DFT results

Task: estimate the r²SCAN+rVV10 result for BiMnSe<sub>2</sub> (R-3m).
Answer: E<sub>f</sub> -0.53 eV per atom

Q: What does r²SCAN give for MnTi<sub>4</sub>S<sub>8</sub> (C2/m)?
A: The E<sub>f</sub> is -1.51 eV per atom.

Q: What does r²SCAN+D3(BJ)-ATM give for Bi<sub>2</sub>Sb<sub>4</sub>Se<sub>3</sub>Te<sub>6</sub> (Cm) (remark: doubtful: it includes the strain energy of another functional's geometry)?
A: The E<sub>f</sub> is -0.24 eV per atom.

Q: What does RPA@r²SCAN give for Li<sub>2</sub>SrCrO<sub>4</sub> (I-42m)?
A: The E<sub>f</sub> is -2.42 eV per atom.